Task: estimate the r²SCAN+U and HSE06 result for Ti3O5F (P-1).
Answer: highest polar LO phonon frequency 846 1/cm

Q: What does DFT-r2SCAN give for Rb₂PtC₂ (P3̄m1, No. 164)?
A: The highest polar LO phonon frequency is 554 1/cm.

Q: What does DFT-r2SCAN give for Y₂Ti₂O₇ (C2/m, No. 12)?
A: The highest polar LO phonon frequency is 933 1/cm.

Q: What does DFT-r2SCAN give for La2MgPdO6 (P21/c)?
A: The highest polar LO phonon frequency is 671 1/cm.

Q: What does DFT-r2SCAN give for keatite (SiO₂) (P4₃2₁2, No. 96)?
A: The highest polar LO phonon frequency is 1285 1/cm.

Task: estimate the r²SCAN and HSE06 result for KVP₂S₇ (C2, No. 5).
Answer: highest polar LO phonon frequency 631 1/cm

Q: What does r²SCAN+U and HSE06 give for Ba2YCr3O7 (Pmmm)?
A: The highest polar LO phonon frequency is 687 1/cm.

Task: estimate the r²SCAN+U and HSE06 result for Y₂MgVO₆ (P2₁/c, No. 14).
Answer: highest polar LO phonon frequency 752 1/cm

Q: What does r²SCAN and r²SCAN+rVV10 give for Au₂SnS₃ (Cmc2₁, No. 36)?
A: The highest polar LO phonon frequency is 389 1/cm.

Q: What does r²SCAN+U and HSE06 give for MnIn₂F₈ (C2/m, No. 12)?
A: The highest polar LO phonon frequency is 637 1/cm.

Q: What does DFT-r2SCAN give for double perovskite Sr₂DySbO₆?
A: The highest polar LO phonon frequency is 716 1/cm.

Q: What does r²SCAN+U and HSE06 give for VSF₃ (P2₁/c, No. 14)?
A: The highest polar LO phonon frequency is 687 1/cm.

Task: estimate the r²SCAN and r²SCAN+rVV10 result for Sr₂ScAlSe₅ (Cmc2₁, No. 36).
Answer: highest polar LO phonon frequency 431 1/cm

Task: estimate the r²SCAN+U and HSE06 result for Ag₂CuFeO₄ (P2/m, No. 10).
Answer: highest polar LO phonon frequency 594 1/cm

Task: estimate the r²SCAN and HSE06 result for Ba2CuIrO6 (I4/m).
Answer: highest polar LO phonon frequency 709 1/cm

Task: estimate the DFT-r2SCAN result for Sn4OF6 (P212121).
Answer: highest polar LO phonon frequency 625 1/cm

Q: What does r²SCAN and r²SCAN+rVV10 give for AgCuCdSiTe₄ (I4̄, No. 82)?
A: The highest polar LO phonon frequency is 357 1/cm.

Q: What does r²SCAN+rVV10 and HSE06 give for CuV₂F₁₂ (P1̄, No. 2)?
A: The highest polar LO phonon frequency is 830 1/cm.

Q: What does r²SCAN and r²SCAN+rVV10 give for SeS (P2₁2₁2₁, No. 19)?
A: The highest polar LO phonon frequency is 393 1/cm.

Q: What does DFT-r2SCAN give for SrInTaO₅ (C2/c, No. 15)?
A: The highest polar LO phonon frequency is 774 1/cm.

Q: What does DFT-r2SCAN give for YScSi2O7 (C2)?
A: The highest polar LO phonon frequency is 1128 1/cm.

Q: What does DFT-r2SCAN give for FeGa3 (P42/mnm)?
A: The highest polar LO phonon frequency is 380 1/cm.

Task: estimate the r²SCAN+rVV10 and PBEsol+U result for NiPSe3 (C2/m).
Answer: highest polar LO phonon frequency 446 1/cm

Q: What does DFT-r2SCAN give for ordered Hg₀.₅Zn₀.₅S (I4̄2d, No. 122)?
A: The highest polar LO phonon frequency is 330 1/cm.